DFT-r2SCAN run on Li2GaAlSe4 (I-4) finished: nearest neighbours (Al–Se) = 2.39 Å, nearest neighbours (Ga–Se) = 2.42 Å, nearest neighbours (Li–Se) = 2.55 Å
r2SCAN+U run on Sr3LaCo2O8 (Cm) finished: nearest neighbours (Co–O) = 1.88 Å, nearest neighbours (La–O) = 2.36 Å, nearest neighbours (Sr–O) = 2.44 Å
DFT-r2SCAN run on Ba3PdSn3 (C2/m) finished: nearest neighbours (Pd–Sn) = 2.68 Å, nearest neighbours (Sn–Sn) = 2.97 Å, nearest neighbours (Ba–Pd) = 3.47 Å, nearest neighbours (Ba–Sn) = 3.52 Å
DFT-r2SCAN run on Pt4Sn12Bi (Im-3) finished: nearest neighbours (Pt–Sn) = 2.67 Å, nearest neighbours (Sn–Bi) = 3.51 Å